DFT results

Compound; Symmetry; System; Method; Remark; Result; expt.
Ti2V2Co; I4/mmm; -; DFT (r2SCAN); metallic, and in good metals electrons carry most of the heat; "Pugh's ductility index (B/G) 2.49; speed of longitudinal sound waves 6.29 km s⁻¹; transverse sound velocity 3.22 km s⁻¹; mean sound speed 3.60 km s⁻¹; Debye temperature TD 446 K; κL,min 1.2 W/(m K)"; -
VW3Se8; Pmm2; neutral W vacancy (site 3 of 3), 24-atom cell, from the pure elements; MACE-MPA-0 (machine-learned potential); doubtful: it includes the strain energy of another functional's geometry; defect formation enthalpy ΔHf 2.87 eV; -
PuCuPO; No. 129; -; DFT (r2SCAN); -; DOS at the Fermi level (SOC included) 0.63 per eV per atom; -
NaBC; No. 187; -; DFT (r2SCAN); -; minimum optical phonon frequency ω_min at the Γ point (imaginary modes negative) 229.9 cm⁻¹; -
Tl2TaBr4Cl2; No. 12; -; r2SCAN+rVV10; -; volume per atom 29.1 Å³ per atom; -
HfSnSSe3; No. 6; freestanding sheet, 3 layers; HSE06+D3(BJ); -; surface electron affinity χ 6.07 eV; -
1T-Li2MnO2; -; -; r2SCAN+U; -; "rms vibrational amplitude of lithium along a single axis at T = 298 K 0.096 Å; rms vibrational amplitude of manganese along a single axis at T = 298 K 0.080 Å; rms vibrational amplitude of oxygen along a single axis at T = 298 K 0.078 Å"; -
BiMgS2Br; No. 12; -; DFT (r2SCAN); -; "Vzz at the Bi nucleus -33.9 ×10²¹ V/m²; Bi-site field-gradient asymmetry parameter 0.19; Bi quadrupolar coupling constant CQ (absolute value) 346 MHz; highest pure quadrupole resonance frequency of bismuth 57.6 MHz; Vzz at the Br nucleus -10.1 ×10²¹ V/m²; Br-site field-gradient asymmetry parameter 0.23"; -
luberoite (Pt5Se4); -; -; RPBE; -; formation enthalpy -0.25 eV/atom; formation enthalpy = -63.4 kcal/mol (298 K)
Pd2PtSn; No. 123; -; DFT (r2SCAN); -; "imaginary part of the interband dielectric function at 3 eV 14; imaginary part of the interband dielectric function at 5 eV 6.7"; -
ZrTi3; Pmmn; -; DFT (r2SCAN); -; "⟨q_Bader⟩(Zr) 0.10 e; ⟨q_Bader⟩(Ti) -0.03 e"; -
Ga4NbO8; No. 12; -; DFT (r2SCAN); -; "density ρ 5.56 g cm⁻³; energy relative to competing phases 32 meV atom⁻¹; cohesion energy 5.34 eV/atom"; -
alpha-CF4; -; -; PBEsol+D3(BJ); -; calculated minimum direct energy gap 10.75 eV; -
UGeH; Cmcm; -; DFT (r2SCAN); -; calculated bandgap energy 0.00 eV; -
ordered Hf0.25Zr0.75O2; No. 121; substitutional neodymium on the zirconium site, site 2b at 0 0 0.5, in the growth that favours it most; r2SCAN with HSE06 band edges; -; formation energy for EF in the middle of the band gap 0.08 eV; -
NbRh2; Cmmm; -; DFT (r2SCAN); -; "rigidity modulus 107 GPa; elastic modulus 283 GPa"; -
Zr12Co6Sn; No. 204; -; DFT (r2SCAN); -; volume per atom 19.3 Å³ per atom; -
ScCrTe4; No. 74; -; r2SCAN+rVV10; -; magnetization M 0.00 μ_B/atom; -
Lu2TaMnC3; No. 8; -; DFT (r2SCAN); -; "density ρ 10.45 g cm⁻³; energy relative to competing phases 76 meV atom⁻¹; cohesion energy 6.61 eV/atom; DOS at EF 0.21 per eV per atom"; -
Ti4CrGe3; I4/mcm; -; DFT (r2SCAN); -; calculated bandgap energy 0.00 eV; -
Hf2N2S; No. 164; interstitial nitrogen; r2SCAN with HSE06 band edges; -; emission linewidth at room temperature for electron capture by the 0 charge state 0.50 eV; -
C12H18F4O6; P21212; -; hybrid DFT (HSE06); -; "calculated smallest direct gap 7.07 eV; calculated E_gap with SO coupling 7.04 eV"; -
C10H17N3O5; No. 2; -; r2SCAN+rVV10; -; "E_above_hull 125 meV atom⁻¹; cohesion energy 4.60 eV/atom; density ρ 1.47 g cm⁻³"; -
Pb4O2SBr2; No. 12; freestanding sheet, 1 layer; r2SCAN+rVV10; -; cleavage energy Ecl 0.47 J/m²; -